Calculated properties

r2SCAN+rVV10, for the best-conducting or the mean polarisation gives C15 LuRh2 an energy of the lowest plasmon for the best-conducting or the mean polarisation of 10.22 eV.